First-principles data

We ran DFT (LDA) on rhombohedral ordered Hf0.5Zr0.5NiSn (space group R3m, No. 160) and found that its conventional cell volume (hexagonal axes) is 324.4 Å³ and its number of atoms in the cell is 18.
When cubic Au8S (space group F-43m, No. 216) is calculated with DFT (PBEsol), the unit cell volume (36 atoms) is 685.0 Å³.
When CsBa2NpO5 (space group Immm) is calculated with DFT (r2SCAN), the unit-cell volume is 362.7 Å³ and the number of atoms in the cell is 18.
We ran hybrid DFT (HSE06) on cubic AlNbO4 (space group F-43m, No. 216) and found that its conventional cell volume (24 atoms) is 561.4 Å³ and its volume per atom is 23.39 Å³.
We ran hybrid DFT (HSE06) on orthorhombic ScCo2Mg (space group Cmcm, No. 63) and found that its volume of the unit cell (Z = 4) is 224.2 Å³.
When CdZnO2 (space group Pmn21) is calculated with DFT (PBE), the unit cell volume is 115.8 Å³ and the number of formula units Z is 2.
When V3CrO8 (space group Cmmm) is calculated with DFT (PBEsol), the cell volume is 229.4 Å³, the number of atoms in the cell is 24 and the volume per atom is 9.557 Å³.
We ran rev-vdW-DF2 on tetragonal ZrNb (space group P4/nmm, No. 129) and found that its conventional cell volume (Z = 2) is 80.76 Å³.
When orthorhombic RuZr2NbN4 (space group Cmmm, No. 65) is calculated with PET-MAD-S 1.6 (machine-learned potential), the unit cell volume is 179.0 Å³, the number of formula units Z is 2 and the volume per atom is 11.19 Å³.
We ran r²SCAN+SOC on rhombohedral Zn (space group R-3m, No. 166) and found that its volume of the conventional unit cell (hexagonal axes) is 44.42 Å³, its number of atoms in the cell is 3 and its volume per atom is 14.81 Å³.
We ran MS2 on tetragonal TlInTe2 (space group I4/mcm, No. 140) and found that its volume of the unit cell is 512.8 Å³ and its number of atoms in the cell is 16.
When monoclinic NbO2F (space group Cc, No. 9) is calculated with DFT (r2SCAN), the unit cell volume (16 atoms) is 237.1 Å³.
When tetragonal PbSiN2 (space group I-42d, No. 122) is calculated with WC, the volume of the conventional unit cell (16 atoms) is 216.8 Å³.
When triclinic Zn2Ge2P2SbAs (space group P1, No. 1) is calculated with r²SCAN+D3(BJ)-ATM, the conventional cell volume is 177.6 Å³, the number of formula units Z is 1 and the volume per atom is 22.20 Å³.
We ran r²SCAN+rVV10 on monoclinic Sn2SO2 (space group Cm, No. 8) and found that its volume of the unit cell (Z = 4) is 379.5 Å³.
We ran DFT (PBEsol) on tetragonal Cd2ZrO4 (space group P4_322, No. 95) and found that its cell volume V (28 atoms) is 397.2 Å³.